First-principles data

| Compound | Space group | Theory | Mean atomic volume [Å³ per atom] |
|---|---|---|---|
| Cs2Ga2TeS3 | Cm | r2SCAN+rVV10 | 32.9 |
| Nb2CoC2 | I4/mmm | r²SCAN | 11.5 |